{"formula": "Cs1 Ir1 Rh1 Sb2", "sg": "I4̄m2, tetragonal", "xc": "r2SCAN+rVV10", "bulk resistivity times mean free path along the axis where the product is largest [×10⁻¹⁶ Ω m²]": 107}
{"formula": "Cu1 Mn1 O6 Te1", "sg": "P4₂nm, tetragonal", "xc": "r2SCAN+U", "F_vib(50 K) [meV/atom]": 71, "F_vib(100 K) [meV/atom]": 70, "F_vib(200 K) [meV/atom]": 63, "F_vib(298 K) [meV/atom]": 49, "F_vib(600 K) [meV/atom]": -28, "F_vib(1000 K) [meV/atom]": -185}
{"formula": "ZrSeHI", "case": "sheet, two layers, turned 180°, Se over H", "xc": "vdW-DF-cx", "remark": "doubtful", "E_vac − E_VBM [eV]": 2.9}
{"formula": "Au4 Bi1 Sr1", "sg": "F4̄3m, cubic", "xc": "r²SCAN", "principal EFG component Vzz at the Sr site [×10²¹ V/m²]": 0.00, "principal EFG component Vzz at the Bi site [×10²¹ V/m²]": 0.00}
{"formula": "Al1 Sn1 Y1", "sg": "P6̄m2, hexagonal", "xc": "PBEsol", "compression modulus [GPa]": 71}
{"formula": "C6H12Cl2CuN4O4", "sg": "P21/c", "xc": "r2SCAN+rVV10 shifted to the HSE06 gap", "direct absorption onset at α = 1 μm⁻¹ [eV]": 3.88, "calculated absorption onset energy minus bandgap [eV]": 0.00, "direct absorption onset at α = 10 μm⁻¹ [eV]": 5.66, "589 nm absorption coefficient due to k-conserving transitions [per μm]": 0.00, "limiting efficiency of a 0.5-micrometre-thick solar cell based on the direct absorption spectrum [%]": 0.1}
{"formula": "Al2 Fe1 Mn1", "sg": "Pmm2, orthorhombic", "xc": "r2SCAN with spin–orbit coupling", "magnetocrystalline anisotropy coefficient [MJ/m³]": 0.41, "magnetocrystalline anisotropy (MCA) [meV per magnetic atom]": 0.068}
{"formula": "Cs2 Ge2 In3 Pd4", "sg": "P3̄m1, trigonal", "case": "non-spin-polarized", "xc": "r2SCAN+rVV10", "density [g/cc]": 6.49, "E_coh [eV atom⁻¹]": 3.64, "electronic density of states at the Fermi level N(EF) [per eV per atom]": 0.266}